We ran DFT-PBEsol on monoclinic Rb2TlTb3S6 in C2/m, monoclinic and found that its min. Tl–1NN distance is 3.234 Å and its maximum distance from Tl to its first-shell neighbors is 3.234 Å.